[r2SCAN+rVV10] monoclinic WSeBr3 (#12): V/N = 27 A^3/atom
[r2SCAN+U] tetragonal Ni4LiO4F (#129): ρ = 5.99 g cm⁻³, energy relative to the most stable decomposition products = 21 meV atom⁻¹
[r2SCAN meta-GGA] orthorhombic CuMg2 (#70): ρ = 3.50 g cm⁻³, energy relative to the most stable decomposition products = -32 meV atom⁻¹, cohesive energy = 2.53 eV atom⁻¹, electronic DOS g(E_F) = 0.28 per eV per atom
[r2SCAN meta-GGA] monoclinic ordered Sn0.5Si2.5C (#8), (010) facet, d_slab = 8.9 Å (remark: doubtful: it includes the strain energy of another functional's geometry): surface formation energy = 1.3 J/m²
[PET-MAD-S 1.6 (machine-learned potential)] orthorhombic TaWC2 (#25): ΔE_f = -0.3 eV atom⁻¹
[Boltzmann equation in PET-MAD, on a structure that the potential relaxed and DFT didn't] Li2CdSiO4 (I-42m), temperature: 300: MLIP-BTE fraction of phonon thermal conductivity arising from intermode tunneling at 300 K = 3 %, relative contribution of four-phonon processes to the scattering of heat-carrying modes at 300 K, from the Boltzmann transport equation with a machine-learned potential = 7 %, Λ_50 at 300 K (phonon BTE, MLIP) = 32.8 nm
[DFT (PBEsol)] orthorhombic TiSi (#65): lowest optical phonon frequency at Γ (imaginary shown as negative) = 150.9 cm⁻¹
[PBE+D3(BJ)] Pt2STe (R3m), sheet, 1 layer (remark: doubtful): vacuum work function = 4.6 eV
[PBEsol on HSE06 bands+SOC] trigonal ordered Sc0.5In0.5N (#156): μ_h in the basal plane at 300 K = 24.82 cm²/Vs, hole mobility parallel to c at T = 300 K = 0.200 cm²/Vs, ⟨μ_h⟩ in the strained plane (300 K) = 24.82 cm²/Vs, out-of-plane hole mobility at 300 K (normal to the strain plane) = 0.200 cm²/Vs
[r2SCAN meta-GGA] tetragonal InZn4Cu3Pd2 (#123): net magnetization = 0.0 Bohr magnetons per atom
[r2SCAN meta-GGA] trigonal V2O5 (#164): ρ = 2.25 g cm⁻³, energy relative to the most stable decomposition products = 59 meV atom⁻¹, cohesive energy = 5.78 eV atom⁻¹ [experiment: V2O5 (Pmmn): density 3.357 g/cm³, cohesive energy 5.68 eV per atom (atomization enthalpy at 298 K, from measured heats, thermochemical cycle)]
[r2SCAN meta-GGA] AcRuGa2 (Cmcm): ρ = 8.76 g cm⁻³, energy relative to the most stable decomposition products = 64 meV atom⁻¹, cohesive energy = 4.39 eV atom⁻¹, electronic DOS g(E_F) = 0.62 per eV per atom